## TiSi2-type TiGe2
PET-OMAD-S (machine-learned potential) results
cell volume (Z = 8): 371.7 Å³
volume per atom: 15.49 Å³

## Pd2Al (space group Pnma)
optB88-vdW results
cell volume V: 176.4 Å³
number of atoms in the cell: 12
volume per atom: 14.70 Å³

## CsFe2P2 (space group I4/mmm)
GGA-PBEsol results
volume of the conventional unit cell (Z = 2): 196.9 Å³
volume per atom: 19.69 Å³

## Hf3Mo2Ge3 (space group P6_3/mcm)
r2SCAN meta-GGA results
volume of the unit cell: 276.2 Å³
number of formula units Z: 2

## Na2CdSn (space group P6_3/mmc)
BLYP results
conventional cell volume (8 atoms): 238.0 Å³
volume per atom: 29.75 Å³

## InGaSe2 (space group P-3m1)
r2SCAN+D3(BJ) results
volume of the unit cell: 216.1 Å³
number of formula units Z: 2

## dolomite-type SrB2SnO6 (space group R-3)
GGA-PBE results
cell volume V (hexagonal axes, 30 atoms): 367.2 Å³

## ZnSnSbP (space group I2_12_12_1)
r2SCAN+rVV10 results
unit cell volume (Z = 4): 423.4 Å³

## AgZnInS3 (space group P1)
r2SCAN meta-GGA results
unit-cell volume: 136.6 Å³
number of atoms in the cell: 6

## TiAl5 (space group Cm)
r2SCAN meta-GGA results
volume of the unit cell: 191.8 Å³
number of formula units Z: 2

## MgAg6Sn (space group P4/mmm)
r2SCAN meta-GGA results
volume of the unit cell (8 atoms): 144.8 Å³
volume per atom: 18.10 Å³

## Mn2NbSbO8 (space group Imm2)
GGA-PBE results
volume of the unit cell (Z = 2): 274.3 Å³
volume per atom: 11.43 Å³